orthorhombic BeCu2ZrS4 (Ama2)
functional: PET-MAD-S 1.6 (machine-learned potential)
volume of the conventional unit cell: 570.9 Å³
number of atoms in the cell: 32
volume per atom: 17.84 Å³

CdAs2O6 (P-31m)
functional: r2SCAN
volume of the conventional unit cell: 99.72 Å³
number of formula units Z: 1